Within r2SCAN+rVV10, C₇H₁₂AlBCl₆N₂ (P2₁) is found to have a hull distance of 128 meV per atom, an energy of cohesion of 4.32 eV per atom and a crystal density of 1.64 g/cm3.
Within r2SCAN+rVV10 with HSE06 band edges, Co on Zn's site in HgZnTe2 (P-4m2) (in the growth that favours it most) is found to have an energy of defect formation with the Fermi level at the gap centre of 0.32 eV.
Within r²SCAN, Ca₆Tl₅Sn (Cmmm) is found to have a density of states at the Fermi level with spin-orbit coupling of 0.47 per eV per atom.
Within r²SCAN, Nb₂Cr (I4/mmm) is found to have a plasma frequency of 6.40 eV, a r.m.s. Fermi speed of 5.16 ×10⁵ m/s, a resistivity–mean free path product (ρλ) of 6.70 ×10⁻¹⁶ Ω m², a minimum unscreened plasma frequency of 5.14 eV, a ħω_p (max) of 6.94 eV and a ρλ product along the best axis of 5.65 ×10⁻¹⁶ Ω m².
Within HSE06 with spin–orbit coupling, mobile electrons in K₂GeSe₃ (P1̄) is found to have a Seebeck coefficient α for a doping density of 1e+18/cm³ at room temperature of -567 μV K⁻¹, a Seebeck coefficient α for a doping density of 1e+19/cm³ at room temperature of -369 μV K⁻¹, a Seebeck coefficient α for a doping density of 1e+20/cm³ at room temperature of -179 μV K⁻¹ and a Seebeck coefficient α for a doping density of 1e+21/cm³ at room temperature of -49 μV K⁻¹.
Within r²SCAN, interstitial Ti (Tiᵢ) in LaAlO₃ glass (mean over sites, Fermi level at the valence band's top, against ω-Ti) (remark: the same calculation in HSE06 failed its lab check; a learned potential made the glass) is found to have a formation energy for q = +4 of -9.61 eV, a formation energy for q = +3 of -7.52 eV, a formation energy for q = +2 of -4.48 eV, a formation energy for q = +1 of -1.13 eV and a formation energy for q = 0 of 2.52 eV.
The (110) surface of Li6Au (Cmcm) was studied in r²SCAN, where its surface energy γ equals 0.5 J m⁻².
In₅CP₃N (Cm) was studied in PBEsol, where its ΔHf equals 0.4 eV per atom.